{"formula": "Cl4NpO2Rb2", "sg": "#12", "xc": "r2SCAN+U", "volume of the unit cell [Å³]": 481.5, "number of atoms in the cell": 18}
{"formula": "BaCdSn", "sg": "#186", "xc": "vdW-DF-cx", "cell volume V (Z = 2) [Å³]": 186.8}
{"formula": "Li2MoNbO6", "sg": "#146", "xc": "r²SCAN", "unit cell volume (hexagonal axes, 30 atoms) [Å³]": 311.7, "volume per atom [Å³]": 10.39}
{"formula": "F6NiSn", "sg": "#148", "xc": "HSEsol", "cell volume V (hexagonal axes, Z = 3) [Å³]": 316.8, "volume per atom [Å³]": 13.20}
{"formula": "AuI3Rb", "sg": "#12", "xc": "r2SCAN+rVV10", "unit cell volume [Å³]": 794.6, "number of formula units Z": 4}
{"formula": "AlGa2SbTe3", "sg": "#8", "xc": "SG4", "cell volume (Z = 2) [Å³]": 419.8}
{"formula": "CeLi3Sc2Se6", "sg": "#12", "xc": "r²SCAN", "cell volume (24 atoms) [Å³]": 534.7}
{"formula": "InPdSn2", "sg": "#164", "xc": "TPSS", "unit cell volume (4 atoms) [Å³]": 96.84, "volume per atom [Å³]": 24.21}
{"formula": "AlN3Sc2", "sg": "#139", "xc": "SevenNet-l3i5 (machine-learned potential)", "unit cell volume (12 atoms) [Å³]": 127.9, "volume per atom [Å³]": 10.66}
{"formula": "ordered CdS0.8Te0.2", "sg": "#160", "xc": "LDA", "unit cell volume (hexagonal axes) [Å³]": 772.2, "number of atoms in the cell": 30, "volume per atom [Å³]": 25.74}
{"formula": "Be4KLi2NaP4", "sg": "#12", "xc": "HSE", "unit-cell volume [Å³]": 392.4, "number of formula units Z": 2}
{"formula": "BaSrAg2As2", "sg": "P-3m1", "xc": "GGA-PBEsol", "unit cell volume [Å³]": 152.2, "number of formula units Z": 1, "volume per atom [Å³]": 25.36}
{"formula": "La5Nb2O12", "sg": "#12", "xc": "r²SCAN", "unit cell volume [Å³]": 594.3, "number of formula units Z": 2}
{"formula": "HfPd8", "sg": "#139", "xc": "PET-OMat-S (machine-learned potential)", "unit cell volume [Å³]": 282.3, "number of atoms in the cell": 18}
{"formula": "GePtSi", "sg": "#129", "xc": "optB86b-vdW", "volume of the unit cell (Z = 2) [Å³]": 104.9}
{"formula": "Fe2Mo2Y", "sg": "#139", "xc": "r²SCAN", "unit-cell volume [Å³]": 169.0, "number of formula units Z": 2}